DFT results

Q: What does PBEsol give for Co2 In3 in P-3m1 (remark: another spin order may be lower)?
A: The total magnetic moment is 0.63 μB/formula unit.

Task: estimate the LDA result for Al1 Ga2 Mn6 V3 in Immm (remark: doubtful; another spin order may be lower).
Answer: total magnetic moment 5.94 μB/formula unit

Task: estimate the r2SCAN+rVV10 result for Cs1 Np1 Te5 Ti1 in Pmma.
Answer: total magnetic moment 0.00 μB/formula unit

Task: estimate the PBEsol result for S3 Sr2 Th1 in P-3m1.
Answer: total magnetic moment 0.00 μB/formula unit